At the r²SCAN level, Ti<sub>3</sub>Te<sub>4</sub> (10-11) [P6<sub>3</sub>/m] shows a surface energy σ of 0.56 J m-2. According to HISS, ScHfSn (100) [P4/nmm] (12.5 Å film) (remark: doubtful: it includes the strain energy of another functional's geometry) has a surface energy σ of 1.75 J m-2. According to r²SCAN+rVV10, HgIn<sub>2</sub>Se<sub>4</sub> (102) [I-4] has a surface energy σ of 0.56 J m-2. At the HSE06 level, the (10-10) surface of VMoF6 [R-3] (4.5 Å film) shows a surface energy σ of 0.55 J m-2. According to r²SCAN+rVV10, Sr<sub>4</sub>SnSe<sub>5</sub> (110) [I4] (terminated by half a plane of SnSe over SrSe) has a surface energy σ of 0.63 J m-2. According to r²SCAN, K<sub>2</sub>Na<sub>2</sub>VMo<sub>3</sub>O<sub>12</sub> (101) [P4mm] has a surface energy σ of 0.87 J m-2. At the r²SCAN level, the (010) surface of MgCdZn3O5 [Pna21] shows a surface energy σ of 1.12 J m-2. According to r²SCAN+rVV10, Ba<sub>5</sub>CrN<sub>5</sub> (11-1) [C2/m] (terminated by N over 2 Ba) has a surface energy σ of 0.67 J m-2. At the HSE06 level, the (101) surface of CaAu4Ag2 [I4/mmm] (8.5 Å film) (remark: doubtful: it includes the strain energy of another functional's geometry) shows a surface energy σ of 0.82 J m-2. At the r²SCAN level, BaSrNBr (10-11) [R3m] shows a surface energy σ of 0.49 J m-2. At the r²SCAN level, MoB<sub>2</sub>O<sub>6</sub> (310) [C2] (remark: perhaps lowered by a distortion) shows a surface energy σ of 0.91 J m-2. According to PBEsol, BaSr<sub>2</sub>CrF<sub>8</sub> (110) [P-1] (7.1 Å film) has a surface energy σ of 0.30 J m-2. According to r²SCAN, Cu<sub>4</sub>CdZnGe<sub>2</sub>O<sub>8</sub> (14-1) [P2/c] has a surface energy σ of 0.81 J m-2. At the r²SCAN+rVV10 level, AuSbTe (31-2) [C2/m] shows a surface energy σ of 0.51 J m-2. According to r²SCAN, ZrIrBe (10-11) [P-62m] has a surface energy σ of 2.36 J m-2. At the r²SCAN level, the (10-11) surface of TiO2 [P-31m] shows a surface energy σ of 0.94 J m-2. Measurements on TiO2 (rutile, P42/mnm) find a mean surface energy of 2.2 J/m² (calorimetry).